Computed values

MgGe2S2Se in Immm by mBEEF => average electron effective mass 0.20 m₀
CsNaZnS2 in C2/c, +3% uniaxial strain along [100] by DFT (PBEsol) => average electron effective mass 0.25 m₀
YSc2N3 in P-3m1 by r2SCAN meta-GGA => average electron effective mass 0.24 m₀
Ge2TiF8 in C2/m by vdW-DF-cx (remark: doubtful) => average electron effective mass 6.99 m₀
Ra2AsBr in R-3m by r2SCAN+rVV10 => average electron effective mass 0.46 m₀
HgAs2 in Pna21 by HSE06 hybrid DFT => average electron effective mass 0.14 m₀
K2TiWN4 in I-4 by DFT (PBEsol) => average electron effective mass 0.74 m₀
Ba6N3H2I in P-3m1 by r2SCAN+rVV10 => average electron effective mass 0.87 m₀
K2IrAgH6 in P-3m1 by r2SCAN meta-GGA => average electron effective mass 0.69 m₀
C16H8F6O6S2 in P-1, at 0.5 gigapascals by rVV10 (remark: doubtful) => average electron effective mass 2.61 m₀
ZnCoGeO4 in P4122 by r2SCAN+U => average electron effective mass 0.33 m₀
manganese metavanadate in P-31m by r2SCAN+U => average electron effective mass 4.60 m₀
Mg6ZnVO8 in P4/mmm by r2SCAN+U => average electron effective mass 0.38 m₀
Li4SrBi2 in R-3m by r2SCAN meta-GGA => average electron effective mass 0.37 m₀
CsAlSe2 in C2/c by SOGGA => average electron effective mass 0.26 m₀
Mg2LuNbO6 in R3 by MVS (remark: doubtful) => average electron effective mass 2.39 m₀
ordered Sc0.5In0.5N in R3m by DFT (PBEsol) => average electron effective mass 0.20 m₀
ordered Rb2Te0.5Se0.5 in P4/mmm by TM => average electron effective mass 0.32 m₀
SrPbSn2Se4 in P2/m by r2SCAN+rVV10 => average electron effective mass 0.15 m₀
NaFeSb2O6 in R3 by r2SCAN meta-GGA (remark: not the ground state; doubtful: two programs disagree under PBEsol) => average electron effective mass 1.25 m₀
Mg2In2Te5 in P-3m1 by r2SCAN+rVV10 => average electron effective mass 0.16 m₀
silver zinc phosphate in I-4 by r2SCAN+rVV10 => average electron effective mass 0.43 m₀
YSc5N6 in C2/m by r2SCAN meta-GGA => average electron effective mass 0.25 m₀
Ra2NbVO6 in I4/mmm by r2SCAN+U => average electron effective mass 0.69 m₀